Calculated properties

| Compound | Method | Remark | Ideal work of separation [J m⁻²] |
|---|---|---|---|
| film of TaSi2 (10-10) (P6_422) on NaInS2 (10-14) (R-3m) | r2SCAN+rVV10 | this method failed a lab check: work of separation | 1.51 |
| Pnma SrRuO3(100) on P-43m Cu3TaSe4(110) | r2SCAN+rVV10 | this method failed a lab check: work of separation | 1.05 |